DFT results

Li4Tb3Sn4(121) surface (Immm, No. 71) by DFT-r2SCAN (remark: on (121), next to Li and Tb) => r²SCAN barrier height ΔE‡ for dissociating adsorbed NH3 0.95 eV, r²SCAN transition state energy for dissociative chemisorption of NH3 -0.194 eV